First-principles data

Compound	Symmetry	Method	Result
hexagonal Ca5(AsO4)3(OH)	P6_3	DFT-r2SCAN	volume of the conventional unit cell 574.2 Å³; number of atoms in the cell 44
tetragonal Pb3MgSe4 (lead magnesium selenide)	I4/mmm	MACE-MPA-0 (machine-learned potential)	unit-cell volume 450.7 Å³; number of formula units Z 2